DFT results

crystal & space group & method & total spin moment [μB/formula unit] \\
\hline
triclinic Ge2 N10 Sc3 Ti4 & P$\bar{1}$ & r2SCAN & 0.00 \\
tetragonal LiLa$_6$Cu$_5$Bi$_8$ intermetallic & I$\bar{4}$ & r2SCAN+rVV10 & 0.00 \\